First-principles data

Calculations on FeCr(PO4)2 (P21/m) with r2SCAN+U yield a formation energy relative to the convex hull of 17 meV atom⁻¹ and a mass per unit volume of 3.73 g/cm3.